r2SCAN gives Fr2PbF8 in C2/m an energy above hull of 61 meV/atom, a density of 4.08 g/cm³ and a formation energy with spin-orbit coupling of -2.063 eV/atom.
MACE-MPA-0 (machine-learned potential) predicts that MgCdZn in Imma has a formation energy of -0.03 eV per atom.
HSE12s predicts that LaAl2Sb in P4/mmm has a density of states within about 0.2 eV of the Fermi level of 0.350 states/eV per atom.
r2SCAN+U predicts that NiSb2O6(001) surface in P42/mnm (outermost layer a half-occupied layer of NiO2, subsurface SbO2) has an outer atoms move out from slab middle (Ni) of 0.07 Å and an outer atoms move out from slab middle (O) of 0.11 Å.
r2SCAN+rVV10 gives Rh(111) on Hf-ended SrHfO3(101) (orthorhombic perovskite structure) a spacing of 2.15 Å.
r2SCAN gives LaSnGe2 in P4/mmm an electrons per atom (filled shells, La 5d) of 2.4, a band centre from the Fermi level (filled shells, La 5d) of -3.23 eV, an electrons per atom (filled shells, La 4f) of 0.2, a band centre from the Fermi level (filled shells, La 4f) of -1.32 eV, an electrons per atom (filled shells, Sn 5s) of 1.4 and a band centre from the Fermi level (filled shells, Sn 5s) of -7.06 eV.
r2SCAN+U predicts that LiCdNp2O8 in Cmm2 has a volume of 13.3 Å³ per atom.
r2SCAN+rVV10 gives KCeAuSe3 in Cmcm an electron mass (along a) of 18 m_e.
r2SCAN with HSE06 band edges gives interstitial O in CrVO4-type InPO4 in Cmcm (remark: further charges may be stable) a transition level above valence band (0/-2) of 3.22 eV and a transition level below conduction band (0/-2) of 1.24 eV.
r2SCAN+U predicts that BaCoP2O7 in P-1 (temperature: 600 K) has a lattice thermal conductivity within one 100 nm grain (a) of 1.5 W/(m K), a lattice thermal conductivity within one 100 nm grain (b) of 0.73 W/(m K) and a lattice thermal conductivity within one 100 nm grain (c) of 1.0 W/(m K).
r2SCAN predicts that AlF3 in P4/nmm (remark: without LO-TO splitting) has a highest zone-center phonon of 790 cm⁻¹.
PBEsol+DMFT predicts that Ta2Ru in P-3m1 has a largest lasting moment of a d shell in the paramagnet of 0.027 μB, a largest instantaneous moment of a d shell of 1.504 μB and a mass enhancement of the quasiparticles of 1.038.